First-principles data

As measured, CoS2 (Pa-3) has a Sommerfeld coefficient of 25.8 mJ/(mol K²) (single crystal) and a density of 4.8213 g/cm³ (300 K).
Task: estimate the r²SCAN result for cattierite (CoS2).
Answer: energy above the ground-state hull 0.0 meV/atom, cohesive energy (E_coh) 4.01 eV atom⁻¹, DOS at E_F 0.32 per eV per atom, γ_band 2.25 mJ/(mol K²) and density 4.84 g/cm^3

Task: estimate the r2SCAN+rVV10 result for Ba2CuAuN (P4/mmm).
Answer: energy above the ground-state hull 74 meV/atom, cohesive energy (E_coh) 3.98 eV atom⁻¹, DOS at E_F 0.59 per eV per atom, γ_band 7.00 mJ/(mol K²), density 7.64 g/cm^3 and DFT+SOC formation energy -0.534 eV atom⁻¹

Q: What does r²SCAN give for Ag2CdZn3Ga2S8 (P1)?
A: The heat capacity at constant volume (50 K) is 117 J/(mol K), the heat capacity at constant volume (100 K) is 221 J/(mol K), the heat capacity at constant volume (200 K) is 328 J/(mol K), the heat capacity at constant volume (298 K) is 363 J/(mol K), the heat capacity at constant volume (600 K) is 389 J/(mol K) and the heat capacity at constant volume (1000 K) is 395 J/(mol K).

Task: estimate the LDA result for TiNbMo2 (Fm-3m).
Answer: lowest optical phonon frequency at Γ (imaginary shown as negative) 185.5 cm⁻¹, orientation-averaged linear thermal expansion coefficient α_L(300 K) 6.715 ppm/°C, mean Gruneisen parameter ⟨γ⟩ (300 K) 1.721, heat capacity at 300 K under constant pressure 96.64 J/(mol K) and third-law entropy at 298.15 K 120.60 J/(mol K)

Q: What does r2SCAN+rVV10 give for amorphous Sb27Ge21As14S38 (remark: a learned potential made the glass)?
A: The lattice vibrational entropy at 300 K is 4.39 k_B per atom and the zero-point energy (ZPE) is 32.1 meV/atom.

Q: What does r²SCAN give for Ti5NbIn4 (P4/mmm)?
A: The energy above the ground-state hull is 72 meV/atom, the cohesive energy (E_coh) is 4.12 eV atom⁻¹, the DOS at E_F is 0.59 per eV per atom, the γ_band is 13.8 mJ/(mol K²) and the density is 6.93 g/cm^3.

Task: estimate the r²SCAN result for Mg2ZnIn (Pmmm).
Answer: energy above the ground-state hull 75 meV/atom, cohesive energy (E_coh) 1.89 eV atom⁻¹, DOS at E_F 0.34 per eV per atom, γ_band 3.24 mJ/(mol K²) and density 4.72 g/cm^3

Q: What does r²SCAN give for Ca3Mg3Ga8 (Immm)?
A: The energy above the ground-state hull is 17 meV/atom, the cohesive energy (E_coh) is 2.87 eV atom⁻¹, the DOS at E_F is 0.28 per eV per atom, the γ_band is 9.2 mJ/(mol K²) and the density is 4.33 g/cm^3.

Q: What does PBEsol+DMFT give for Co2AlGe (P4/mmm) (constrained to the Co2AlSi lattice)?
A: The Sommerfeld coefficient γ is 20.896 mJ/(mol K²).

Q: What does PBEsol+DMFT give for VTaSiC3 (P3m1) (ε_[1-100] = -1%, uniaxial)?
A: The Sommerfeld coefficient γ is 8.460 mJ/(mol K²).

Task: estimate the r²SCAN result for Ca2RhCu3Ge4 (P-4m2).
Answer: energy above the ground-state hull 72 meV/atom, cohesive energy (E_coh) 4.14 eV atom⁻¹, DOS at E_F 0.43 per eV per atom, γ_band 10.2 mJ/(mol K²) and density 6.34 g/cm^3

Task: estimate the r²SCAN result for Sr2NiO4 (Fd-3m).
Answer: energy above the ground-state hull 452 meV/atom, cohesive energy (E_coh) 4.59 eV atom⁻¹, DOS at E_F 0.46 per eV per atom, γ_band 7.63 mJ/(mol K²) and density 4.64 g/cm^3

Task: estimate the PET-OMAD-S (machine-learned potential) result for K3As (P63/mmc).
Answer: lowest optical phonon frequency at Γ (imaginary shown as negative) 45.22 cm⁻¹, orientation-averaged linear thermal expansion coefficient α_L(300 K) 40.06 ppm/°C, basal-plane linear expansion coefficient α_⊥ at 300 K 45.63 ppm/°C, CTE ∥ c at 300 K 28.92 ppm/°C, mean Gruneisen parameter ⟨γ⟩ (300 K) 1.443 and heat capacity at 300 K under constant pressure 103.16 J/(mol K)

Task: estimate the r²SCAN result for Ti2Fe2Cu2GaAl (P-4m2).
Answer: energy above the ground-state hull 60 meV/atom, cohesive energy (E_coh) 4.37 eV atom⁻¹, DOS at E_F 0.59 per eV per atom, γ_band 11.20 mJ/(mol K²) and density 6.81 g/cm^3

Task: estimate the r²SCAN result for Y2Rh2Ir3B4 (Fmmm).
Answer: energy above the ground-state hull 51 meV/atom, cohesive energy (E_coh) 6.73 eV atom⁻¹, DOS at E_F 0.28 per eV per atom, γ_band 7.2 mJ/(mol K²), density 11.11 g/cm^3 and DFT+SOC formation energy -0.785 eV atom⁻¹

Task: estimate the r²SCAN result for Hf2Ni2InBi (I-42d).
Answer: heat capacity at constant volume (50 K) 47.4 J/(mol K), heat capacity at constant volume (100 K) 102.0 J/(mol K), heat capacity at constant volume (200 K) 134.4 J/(mol K), heat capacity at constant volume (298 K) 142.2 J/(mol K), heat capacity at constant volume (600 K) 147.6 J/(mol K) and heat capacity at constant volume (1000 K) 148.8 J/(mol K)